Simulation summary

r²SCAN gives TiSnO₄ [I4₁md] a one-dimensional rms displacement of Ti atoms at 298 K of 0.085 Å, a one-dimensional rms displacement of Sn atoms at 298 K of 0.058 Å and a one-dimensional rms displacement of O atoms at 298 K of 0.073 Å.

r2SCAN+U gives Mg4FeO5 [P-1] a one-dimensional rms displacement of Mg atoms at 298 K of 0.065 Å, a one-dimensional rms displacement of Fe atoms at 298 K of 0.063 Å and a one-dimensional rms displacement of O atoms at 298 K of 0.065 Å.

r2SCAN+rVV10 predicts that BaTeSe [Cc] has a one-dimensional rms displacement of Ba atoms at 298 K of 0.139 Å, a one-dimensional rms displacement of Te atoms at 298 K of 0.145 Å and a one-dimensional rms displacement of Se atoms at 298 K of 0.152 Å.

r²SCAN predicts that Cu₃AuS₂ [P1] has a one-dimensional rms displacement of Cu atoms at 298 K of 0.158 Å, a one-dimensional rms displacement of Au atoms at 298 K of 0.128 Å and a one-dimensional rms displacement of S atoms at 298 K of 0.115 Å.